Simulation summary

r²SCAN+rVV10 gives NaLi2BP2O8 in P-1 a total spin moment of 0.00 μB per formula unit.

HSE06 predicts that cristobalite-type BPO₄ has a net magnetic moment per f.u. of 0.00 μ_B.